compound; space group; theory; result
BaCuAs2; #166; N12; "cell volume (hexagonal axes) 276.6 Å³; number of formula units Z 3"
Co4Ni5; I4/mmm; GGA-PBEsol; "cell volume 186.9 Å³; number of formula units Z 2"
Pb2Cd2SnTe5; #160; GGA-PBEsol; "cell volume (hexagonal axes) 907.0 Å³; number of formula units Z 3"
Sc7AsS5; #63; r2SCAN+rVV10; "cell volume 949.5 Å³; number of atoms in the cell 52"
Cd5OTe4; #119; HSE; "cell volume 602.6 Å³; number of formula units Z 2; volume per atom 30.13 Å³"
Pt3Cu4; #160; PET-OMat-S (machine-learned potential); "cell volume (hexagonal axes) 287.6 Å³; number of atoms in the cell 21"
Na6OPo2; P-3m1; PET-MAD-S 1.6 (machine-learned potential); "cell volume (9 atoms) 221.5 Å³; volume per atom 24.61 Å³"
TaWAu8; Cmmm; r²SCAN; "cell volume (Z = 2) 344.6 Å³; volume per atom 17.23 Å³"